Task: estimate the r²SCAN+SOC result for holes in the valence band of rhombohedral V2Mo2O11 in R-3m (remark: The undoped crystal's own electrons and holes change the coefficient by 10 μV/K or more up to 10¹⁸ per cm³ at 600 K and up to 10¹⁹ at 900 K, and the second set's often at heavier doping and lower temperature too. Those values, of which some even have their sign reversed, hang on the gap, and on giving electrons and holes the same relaxation time. r2SCAN usually makes a gap too narrow. HSE06 gives these bands a gap of 1.74 eV).
Answer: Seebeck coefficient α for a doping density of 1e+18/cm³ at 900 K -261 μV K⁻¹, Seebeck coefficient α for a doping density of 1e+19/cm³ at 900 K 446 μV K⁻¹, Seebeck coefficient α for a doping density of 1e+20/cm³ at 900 K 462 μV K⁻¹ and Seebeck coefficient α for a doping density of 1e+21/cm³ at 900 K 267 μV K⁻¹

Task: estimate the r²SCAN+rVV10 result for monoclinic PtIrTe4 in P2/m.
Answer: reflectance at 450 nm 55 %, reflectance at 550 nm 53 %, reflectance at 633 nm 54 % and reflectance at 650 nm 55 %

Q: What does DFT-PBEsol give for tetragonal RbSrAs in P4/nmm?
A: The lowest zone-centre optic mode frequency (negative when imaginary) is 27.08 cm^-1.

Q: What does DFT-r2SCAN give for the Si-Si pair (Si_Hf–Si_Hf) in hafnon (hafnium(IV) silicate) (remark: the host may rearrange around Si_Hf(+2))?
A: The E_b ((Si_Hf–Si_Hf)[3+] formed from Si_Hf[+] + Si_Hf[2+], positive if bound) is 1.13 eV.

Task: estimate the r²SCAN+SOC result for holes in half-Heusler LuNiBi in F-43m (remark: The undoped crystal's own electrons and holes change the coefficient by 10 μV/K or more up to 10¹⁹ per cm³ at 300 K, up to 10²⁰ at 600 K and up to 10²⁰ at 900 K, and the second set's often at heavier doping and lower temperature too. Those values, of which some even have their sign reversed, hang on the gap, and on giving electrons and holes the same relaxation time. HSE06 gives these bands a gap of 0.09 eV).
Answer: Seebeck coefficient α for a doping density of 1e+18/cm³ at 900 K -16 μV K⁻¹, Seebeck coefficient α for a doping density of 1e+19/cm³ at 900 K -1 μV K⁻¹, Seebeck coefficient α for a doping density of 1e+20/cm³ at 900 K 106 μV K⁻¹ and Seebeck coefficient α for a doping density of 1e+21/cm³ at 900 K 72 μV K⁻¹

Task: estimate the DFT-r2SCAN result for Rh3In3Sn in R-3m.
Answer: volume-normalized absorption cross section of a small nanosphere in water (400–700 nm) 26 μm²/μm³ and volume-normalized absorption cross section of a small nanosphere in water (700–1350 nm) 7.7 μm²/μm³

Q: What does optB88-vdW give for tetragonal AgAlTiSe4 in I-4?
A: The ΔE_f is -0.8 eV atom⁻¹.

Task: estimate the DFT-r2SCAN result for hexagonal MgV2B6 in P6/mmm.
Answer: cell volume per atom 8 Å³ per atom

Q: What does DFT-PBEsol give for monoclinic TlLiMg3O4 in Cm?
A: The cell volume per atom is 13 Å³ per atom.

Task: estimate the DFT-r2SCAN result for monoclinic CaSc2Zr3N6 in C2/m.
Answer: shear modulus 161 GPa, tensile modulus 386 GPa, Poisson's ratio ν 0.20, mass per unit volume 5.54 g/cm^3, hydrostatic bulk modulus 214 GPa and universal anisotropy index A^U 0.01

Q: What does LDA (VWN) give for rhombohedral PtTe in R-3m?
A: The density of states within about 0.2 eV of the Fermi energy is 0.469 states/eV per atom and the avg. Fermi velocity v_F is 7.907 10⁵ m/s.

Task: estimate the DFT-r2SCAN result for orthorhombic Zr3IrAl3 in Cmcm.
Answer: ΔE_f -0.7 eV atom⁻¹